{"compound": "cubic Zn20Ni2Zr", "space_group": "Fd-3m", "method": "r²SCAN", "nearest neighbours (Ni–Zn) [Å]": 2.43, "nearest neighbours (Zn–Zn) [Å]": 2.52, "nearest neighbours (Zr–Zn) [Å]": 2.97}
{"compound": "C9H13NO4", "space_group": "P21", "method": "r2SCAN+rVV10", "nearest neighbours (H–O) [Å]": 0.98, "nearest neighbours (C–H) [Å]": 1.08, "nearest neighbours (C–N) [Å]": 1.27, "nearest neighbours (C–O) [Å]": 1.35}
{"compound": "tetragonal ZrHf2", "space_group": "I4/mmm", "method": "r²SCAN", "nearest neighbours (Hf–Hf) [Å]": 3.13, "nearest neighbours (Zr–Zr) [Å]": 3.17}
{"compound": "monoclinic PtPd2Te4", "space_group": "C2/m", "method": "r²SCAN", "nearest neighbours (Pd–Te) [Å]": 2.70, "nearest neighbours (Pt–Te) [Å]": 2.73}